Simulation summary

Pd4GeSi3 [#6]
functional: PBE
volume of the unit cell: 123.8 Å³
number of atoms in the cell: 8
volume per atom: 15.48 Å³

MnMoO4 [#9]
functional: r²SCAN+U
volume of the unit cell (24 atoms): 289.0 Å³

Ta9Nb2 [#12]
functional: r2SCAN
volume of the unit cell (Z = 2): 397.1 Å³
volume per atom: 18.05 Å³

VMoS4F [#2]
functional: r²SCAN+rVV10
volume of the unit cell (Z = 4): 483.8 Å³

TaNbSb2 [#12]
functional: r²SCAN+rVV10
volume of the unit cell: 1019 Å³
number of formula units Z: 12

orthorhombic perovskite NaOsO3
functional: optB88-vdW
volume of the unit cell (Z = 4): 219.2 Å³

Ga2Al3P4As [R3m]
functional: PET-OMAD-S (machine-learned potential)
volume of the unit cell (hexagonal axes): 624.2 Å³
number of formula units Z: 3
volume per atom: 20.81 Å³

Hg3Zn4 [#166]
functional: r2SCAN
volume of the unit cell (hexagonal axes): 423.4 Å³
number of atoms in the cell: 21

Zr5Se8 [#8]
functional: r²SCAN+rVV10
volume of the unit cell: 613.1 Å³
number of atoms in the cell: 26

Ni3Ga2Sb4 [#11]
functional: r²SCAN+rVV10
volume of the unit cell: 667.1 Å³
number of atoms in the cell: 36

Ag2MnN2 [#164]
functional: PW91
volume of the unit cell: 61.38 Å³
number of formula units Z: 1

TaMoIr3Co3 [#38]
functional: MACE-MPA-0 (machine-learned potential)
volume of the unit cell (16 atoms): 216.3 Å³